When ZnSc6As2 (space group P-62m, #189) is calculated with r2SCAN, the magnetisation μ0M is 0.39 T and the spin polarization at EF is 60 %.
We ran r2SCAN on Nb2Ba5O9 (space group I4/mmm, #139) and found that its net magnetic moment μ is 0.0 μB per atom.
We ran r2SCAN+rVV10 on NiAs(10-10) on top of In2O3(110) (remark: this method failed a lab check: work of separation) and found that its work of separation (WoS) is 1.36 J m-2.
We ran r2SCAN on CdBaGe (space group P6_3/mmc, #194) and found that its formation energy is -0.6 eV per atom.
When BiMg2CaAs (space group P3m1, #156) is calculated with r2SCAN+rVV10, the C11 is 90.8 GPa, the C12 is 32.2 GPa, the C13 is 24.2 GPa, the C33 is 81.1 GPa, the C44 is 35.9 GPa and the C14 is 1.8 GPa.
We ran r2SCAN+rVV10 on InSrCs2Sb2 (space group Ibam, #72) and found that its optical absorption per unit volume of a small spherical particle in water between 400 and 700 nm is 11 μm²/μm³ and its optical absorption per unit volume of a small spherical particle in water between 700 and 1350 nm is 4.6 μm²/μm³.
We ran r2SCAN on β-magnesium orthosilicate and found that its Bader partial charge averaged over Mg sites is 1.76 e, its Bader partial charge averaged over Si sites is 3.31 e and its Bader partial charge averaged over O sites is -1.70 e.
When ordered Ba0.25Ca0.75Se (space group P6_3/mmc, #194) (at 600 K) is calculated with r2SCAN+rVV10, the lattice thermal conductivity is 2.4 W m⁻¹ K⁻¹, the isotopically pure lattice thermal conductivity is 2.4 W m⁻¹ K⁻¹, the lattice thermal conductivity κL for 100 nm grains is 2.0 W m⁻¹ K⁻¹, the lattice component of thermal diffusivity is 1.6 mm²/s, the volumetric specific heat at constant volume is 1.46 MJ/(m³ K) and the anharmonic phonon linewidth as a percentage of phonon frequency (weighted by heat capacity) is 2.5.